Calculated properties

| formula | space group | method | result |
|---|---|---|---|
| Hf6MnGe2 | P-62m | r²SCAN + SOC | orbital moment per Mn atom (M ∥ a) -0.045 μB |
| rock-salt AgBr | Fm-3m | DFT-r2SCAN | specific heat cv at 298 K 0.262 J/(g K) |